With MACE-MPA-0 (machine-learned potential), we obtain for YRh (space group P21/m) a cell volume V (Z = 2) of 86.69 Å³.
With RPBE, we obtain for cubic NbC a cell volume V of 92.64 Å³ and a number of atoms in the cell of 8.
Calculations on Nb6IrPd (space group I4/mmm) with GGA-PBEsol yield a cell volume V (Z = 2) of 267.8 Å³ and a volume per atom of 16.74 Å³.
Calculations on KInSe2 (space group C2/c) with r²SCAN yield a cell volume V (64 atoms) of 2058 Å³.
Calculations on CsRbHg2F8 (space group I-4) with r²SCAN yield a cell volume V (24 atoms) of 431.0 Å³.
Calculations on PbSiGe10 (space group P1) with GGA-PBEsol yield a cell volume V of 253.8 Å³ and a number of atoms in the cell of 12.
Calculations on Ni2PtIn (space group No. 123) with r²SCAN yield a cell volume V of 55.80 Å³ and a number of atoms in the cell of 4.
With r²SCAN, we obtain for NaCl-type SnAs a cell volume V (8 atoms) of 189.6 Å³.
Calculations on Mg2OsH6 (space group No. 225) with GGA-PBEsol yield a cell volume V (36 atoms) of 289.2 Å³.
Calculations on Co2CdSi (space group No. 65) with r²SCAN yield a cell volume V (Z = 2) of 98.75 Å³.
Calculations on ZnNiP (space group No. 129) with optB86b-vdW yield a cell volume V of 79.30 Å³ and a number of formula units Z of 2.
With HSE, we obtain for Ni4Cu5Al3 (space group P3m1) a cell volume V (Z = 1) of 140.9 Å³ and a volume per atom of 11.74 Å³.